Computed values

compound & symmetry & functional & computed onset above band gap [eV] & onset of direct absorption at 10 per μm [eV] & direct absorption at 589 nm [per μm] & efficiency of an ideal solar cell 0.5 μm thick by direct absorption [%] \\
\hline
CaSiP$_{2}$ & C2/c, #15 & r2SCAN shifted to the HSE06 gap & 0.64 & 2.94 & 0.18 & 12.8 \\
vanadium(III) oxide & P-1, #2 & r2SCAN+U shifted to the HSE06 gap & 0.10 & 2.62 & 0.00 & 12.5 \\
In$_{2}$GaBr$_{3}$ & Immm, #71 & r2SCAN+rVV10 shifted to the HSE06 gap & 0.11 & 2.77 & 4.7 & 26.8 \\
Pb2US4 & Pbam & r2SCAN+rVV10 shifted to the HSE06 gap & 0.20 & 2.80 & 0.78 & 18.1 \\
K2Y2ZrSe6 & C2/m & r2SCAN+rVV10 shifted to the HSE06 gap & 0.66 & 2.96 & 0.00 & 4.9 \\
Ag$_{2}$PdCl$_{6}$ & Pnnm, #58 & r2SCAN shifted to the HSE06 gap & 0.04 & 1.51 & 37 & 31.7 \\
BaBeUS$_{4}$ & P2$_{1}$/m, #11 & r2SCAN shifted to the HSE06 gap & 0.09 & 3.07 & 2.4 & 20.9 \\
Li2Mn3GeO8 & C2/m & r2SCAN+U shifted to the HSE06 gap & 0.41 & 3.02 & 0.00 & 9.9 \\
Y$_{2}$MnSbO$_{7}$ & Imma, #74 & r2SCAN+U shifted to the HSE06 gap & 0.75 & 3.98 & 0.027 & 7.8 \\
BiPCl & C2/m, #12 & r2SCAN shifted to the HSE06 gap with spin–orbit coupling & 0.75 & 1.90 & 14 & 5.6 \\
C$_{24}$H$_{8}$ & Cmc2$_{1}$, #36 & r2SCAN+rVV10 shifted to the HSE06 gap & 0.09 & 2.35 & 0.13 & 18.1 \\
Ca3Zr2SnN6 & C2/m & r2SCAN shifted to the HSE06 gap & 0.66 & 2.99 & 0.00 & 6.3 \\
Cd$_{5}$TeS$_{4}$ & I-4m2, #119 & r2SCAN+rVV10 shifted to the HSE06 gap & 0.12 & 3.16 & 3.7 & 27.5 \\
CaLaBiTe & R3m, #160 & r2SCAN+rVV10 shifted to the HSE06 gap & 0.74 & 1.62 & 27 & 10.8 \\
Ba$_{2}$Re$_{6}$S$_{11}$ & R-3c, #167 & r2SCAN shifted to the HSE06 gap & 0.09 & 2.59 & 0.00 & 18.1 \\
AcTaS4 & I41/amd & r2SCAN+rVV10 shifted to the HSE06 gap & 0.46 & 3.56 & 0.00 & 2.9 \\
Cs$_{2}$MnP$_{2}$Se$_{6}$ & P2$_{1}$/c, #14 & r2SCAN+rVV10 shifted to the HSE06 gap & 0.11 & 3.70 & 0.00 & 6.6 \\
bismuth oxysulfide & I4/mmm, #139 & r2SCAN shifted to the HSE06 gap with spin–orbit coupling & 0.75 & 2.26 & 2.5 & 12.5 \\
Na$_{2}$Ce$_{3}$Br$_{8}$ & P1, #1 & r2SCAN+U shifted to the HSE06 gap & 0.01 & 0.85 & 9.4 & 24.1 \\
Li$_{3}$CeSb$_{2}$ & P-3m1, #164 & r2SCAN shifted to the HSE06 gap & 0.90 & 1.63 & 31 & 8.2 \\
MgUF$_{5}$ & C2/c, #15 & r2SCAN+U shifted to the HSE06 gap & 0.65 & 4.27 & 0.00 & 2.2 \\
LaCu$_{2}$O$_{4}$ & I4$_{1}$/a, #88 & r2SCAN shifted to the HSE06 gap & 0.00 & 1.96 & 26 & 27.2 \\
LaCuHf2N4 & Cmcm & r2SCAN shifted to the HSE06 gap & 0.10 & 1.95 & 10 & 27.4 \\
AgVCl$_{5}$ & C2/c, #15 & r2SCAN+U+rVV10 shifted to the HSE06 gap & 0.05 & 3.14 & 2.0 & 26.3 \\
Ba$_{5}$Cr$_{3}$O$_{12}$F & P6$_{3}$, #173 & r2SCAN+U shifted to the HSE06 gap & 0.03 & 2.54 & 0.00 & 7.7 \\
KYbBi & P4/nmm & r2SCAN+rVV10 shifted to the HSE06 gap & 0.11 & 1.78 & 15 & 30.1 \\
Sr$_{2}$PaScSb$_{4}$ & P2/m, #10 & r2SCAN+rVV10 shifted to the HSE06 gap & 0.39 & 1.15 & 44 & 10.8 \\
CeGdCu$_{2}$O$_{2}$S$_{2}$ & P4mm, #99 & r2SCAN shifted to the HSE06 gap & 0.19 & 4.51 & 0.00 & 7.1 \\
Ta$_{2}$CoRhSn$_{2}$ & Pm, #6 & r2SCAN shifted to the HSE06 gap & 0.52 & 2.17 & 7.1 & 18.8 \\
Ce(SeO$_{3}$)$_{2}$ & P2$_{1}$/c, #14 & r2SCAN shifted to the HSE06 gap & 0.08 & 2.89 & 0.00 & 8.5 \\
CaNb$_{10}$O$_{18}$ & Pc, #7 & r2SCAN shifted to the HSE06 gap & 0.20 & 1.72 & 35 & 24.2 \\
Cd2ZnTe3 & Cc & r2SCAN+rVV10 shifted to the HSE06 gap & 0.04 & 2.95 & 3.5 & 25.8 \\